{"compound": "Sc₂NH₂", "space_group": "P-3m1", "method": "r2SCAN", "convex hull distance ΔE_hull [meV/atom]": 5, "cohesive energy E_c [eV per atom]": 4.82, "Fermi-level density of states [per eV per atom]": 0.30, "γ_bare [mJ/(mol K²)]": 3.55, "theoretical density [g/cm3]": 3.58}
{"compound": "SrCa₂La", "space_group": "R-3m", "method": "r2SCAN", "convex hull distance ΔE_hull [meV/atom]": 65, "cohesive energy E_c [eV per atom]": 2.41, "Fermi-level density of states [per eV per atom]": 1.11, "γ_bare [mJ/(mol K²)]": 10.44, "theoretical density [g/cm3]": 2.83}
{"compound": "CaCoGa2", "space_group": "Cmcm", "method": "r2SCAN", "convex hull distance ΔE_hull [meV/atom]": 125, "cohesive energy E_c [eV per atom]": 3.45, "Fermi-level density of states [per eV per atom]": 0.67, "γ_bare [mJ/(mol K²)]": 6.28, "theoretical density [g/cm3]": 5.47}
{"compound": "PrZn₅", "space_group": "P6/mmm", "method": "r2SCAN", "convex hull distance ΔE_hull [meV/atom]": 0.0, "Fermi-level density of states [per eV per atom]": 0.33, "γ_bare [mJ/(mol K²)]": 4.68, "theoretical density [g/cm3]": 7.43}
{"compound": "(O₂)RuF₅", "space_group": "Immm", "method": "r2SCAN+rVV10", "convex hull distance ΔE_hull [meV/atom]": 67, "cohesive energy E_c [eV per atom]": 3.51, "Fermi-level density of states [per eV per atom]": 0.34, "γ_bare [mJ/(mol K²)]": 6.48, "theoretical density [g/cm3]": 3.17}
{"compound": "Ni₂Zn₅", "space_group": "P4/mbm", "method": "r2SCAN", "convex hull distance ΔE_hull [meV/atom]": 43, "cohesive energy E_c [eV per atom]": 2.55, "Fermi-level density of states [per eV per atom]": 0.37, "γ_bare [mJ/(mol K²)]": 6.02, "theoretical density [g/cm3]": 8.04}
{"compound": "MnPdAu₄", "space_group": "C2/m", "method": "r2SCAN", "convex hull distance ΔE_hull [meV/atom]": 64, "cohesive energy E_c [eV per atom]": 3.68, "Fermi-level density of states [per eV per atom]": 0.32, "γ_bare [mJ/(mol K²)]": 4.50, "theoretical density [g/cm3]": 15.56, "heat of formation with spin-orbit effects included [eV per atom]": -0.181}
{"compound": "La₃Co₃Cu", "space_group": "Cmcm", "method": "r2SCAN", "convex hull distance ΔE_hull [meV/atom]": 82, "cohesive energy E_c [eV per atom]": 4.28, "Fermi-level density of states [per eV per atom]": 0.60, "γ_bare [mJ/(mol K²)]": 9.87, "theoretical density [g/cm3]": 7.46}
{"compound": "CrFe₂Pt", "space_group": "I4/mmm", "method": "r2SCAN", "convex hull distance ΔE_hull [meV/atom]": 41, "cohesive energy E_c [eV per atom]": 4.83, "Fermi-level density of states [per eV per atom]": 0.52, "γ_bare [mJ/(mol K²)]": 4.96, "theoretical density [g/cm3]": 11.21, "heat of formation with spin-orbit effects included [eV per atom]": -0.200}
{"compound": "Sr₃Ge₅", "space_group": "Fdd2", "method": "r2SCAN", "convex hull distance ΔE_hull [meV/atom]": 31, "cohesive energy E_c [eV per atom]": 3.68, "Fermi-level density of states [per eV per atom]": 0.19, "γ_bare [mJ/(mol K²)]": 3.60, "theoretical density [g/cm3]": 4.81}
{"compound": "AgCuAs₂Se₄", "space_group": "Fmm2", "method": "r2SCAN+rVV10", "convex hull distance ΔE_hull [meV/atom]": 105, "cohesive energy E_c [eV per atom]": 3.08, "Fermi-level density of states [per eV per atom]": 0.19, "γ_bare [mJ/(mol K²)]": 3.60, "theoretical density [g/cm3]": 6.42}
{"compound": "Na₃U₃SnS₈", "space_group": "R-3m", "method": "r2SCAN", "convex hull distance ΔE_hull [meV/atom]": 51, "cohesive energy E_c [eV per atom]": 4.66, "Fermi-level density of states [per eV per atom]": 0.26, "γ_bare [mJ/(mol K²)]": 9.2, "theoretical density [g/cm3]": 5.13, "heat of formation with spin-orbit effects included [eV per atom]": -1.552}
{"compound": "RhPdGa₂", "space_group": "C2/m", "method": "r2SCAN", "convex hull distance ΔE_hull [meV/atom]": 45, "cohesive energy E_c [eV per atom]": 4.45, "Fermi-level density of states [per eV per atom]": 0.34, "γ_bare [mJ/(mol K²)]": 3.20, "theoretical density [g/cm3]": 10.27}
{"compound": "Mg₂TiIr₃", "space_group": "Cmmm", "method": "r2SCAN", "convex hull distance ΔE_hull [meV/atom]": 0.0, "cohesive energy E_c [eV per atom]": 5.63, "Fermi-level density of states [per eV per atom]": 0.27, "γ_bare [mJ/(mol K²)]": 3.78, "theoretical density [g/cm3]": 12.71, "heat of formation with spin-orbit effects included [eV per atom]": -0.697}
{"compound": "LaAuIn", "space_group": "Pnma", "method": "r2SCAN", "convex hull distance ΔE_hull [meV/atom]": 33, "cohesive energy E_c [eV per atom]": 4.08, "Fermi-level density of states [per eV per atom]": 0.77, "γ_bare [mJ/(mol K²)]": 5.46, "theoretical density [g/cm3]": 9.73, "heat of formation with spin-orbit effects included [eV per atom]": -0.857}
{"compound": "LaPtZn₂Al", "space_group": "Imm2", "method": "r2SCAN", "convex hull distance ΔE_hull [meV/atom]": 58, "cohesive energy E_c [eV per atom]": 3.96, "Fermi-level density of states [per eV per atom]": 0.59, "γ_bare [mJ/(mol K²)]": 6.90, "theoretical density [g/cm3]": 8.32, "heat of formation with spin-orbit effects included [eV per atom]": -0.725}
{"compound": "LaWFe₁₁", "space_group": "Imm2", "method": "r2SCAN", "convex hull distance ΔE_hull [meV/atom]": 117, "cohesive energy E_c [eV per atom]": 4.75, "Fermi-level density of states [per eV per atom]": 0.64, "γ_bare [mJ/(mol K²)]": 19.6, "theoretical density [g/cm3]": 8.65, "heat of formation with spin-orbit effects included [eV per atom]": 0.118}
{"compound": "BaNi₄P₂", "space_group": "R-3m", "method": "r2SCAN", "convex hull distance ΔE_hull [meV/atom]": 101, "cohesive energy E_c [eV per atom]": 4.53, "Fermi-level density of states [per eV per atom]": 0.87, "γ_bare [mJ/(mol K²)]": 14.35, "theoretical density [g/cm3]": 6.77}
{"compound": "ZrCu₄Al", "space_group": "P6/mmm", "method": "r2SCAN", "convex hull distance ΔE_hull [meV/atom]": 113, "cohesive energy E_c [eV per atom]": 4.32, "Fermi-level density of states [per eV per atom]": 0.62, "γ_bare [mJ/(mol K²)]": 8.76, "theoretical density [g/cm3]": 7.28}
{"compound": "Ti6Ir7Ga16", "space_group": "Fm-3m", "method": "r2SCAN", "convex hull distance ΔE_hull [meV/atom]": 74, "cohesive energy E_c [eV per atom]": 4.81, "Fermi-level density of states [per eV per atom]": 0.41, "γ_bare [mJ/(mol K²)]": 27.8, "theoretical density [g/cm3]": 10.24, "heat of formation with spin-orbit effects included [eV per atom]": -0.546}
{"compound": "MgPtZn", "space_group": "Imma", "method": "r2SCAN", "convex hull distance ΔE_hull [meV/atom]": 0.0, "cohesive energy E_c [eV per atom]": 3.64, "Fermi-level density of states [per eV per atom]": 0.29, "γ_bare [mJ/(mol K²)]": 2.07, "theoretical density [g/cm3]": 9.81, "heat of formation with spin-orbit effects included [eV per atom]": -0.664}
{"compound": "Ni₂PdSe₆", "space_group": "C2/m", "method": "r2SCAN+rVV10", "convex hull distance ΔE_hull [meV/atom]": 11, "cohesive energy E_c [eV per atom]": 3.71, "Fermi-level density of states [per eV per atom]": 0.42, "γ_bare [mJ/(mol K²)]": 8.91, "theoretical density [g/cm3]": 6.89}
{"compound": "LaCu₆P₂", "space_group": "P4/mmm", "method": "r2SCAN", "convex hull distance ΔE_hull [meV/atom]": 28, "cohesive energy E_c [eV per atom]": 4.23, "Fermi-level density of states [per eV per atom]": 0.37, "γ_bare [mJ/(mol K²)]": 7.83, "theoretical density [g/cm3]": 7.34}
{"compound": "CaMg₂Pd₂As₂", "space_group": "R-3m", "method": "r2SCAN", "convex hull distance ΔE_hull [meV/atom]": 115, "cohesive energy E_c [eV per atom]": 3.59, "Fermi-level density of states [per eV per atom]": 0.21, "γ_bare [mJ/(mol K²)]": 3.43, "theoretical density [g/cm3]": 5.71}